We ran r²SCAN on Zr3Mn2Ga (P4/mmm) and found that its Zr 4d PDOS per atom integrated over occupied states is 3.3, its DOS-weighted average of E − E_F over occupied Zr 4d states is -1.64 eV, its Mn 3d PDOS per atom integrated over occupied states is 5.6, its DOS-weighted average of E − E_F over occupied Mn 3d states is -2.53 eV, its Ga 4s PDOS per atom integrated over occupied states is 1.1 and its DOS-weighted average of E − E_F over occupied Ga 4s states is -6.75 eV.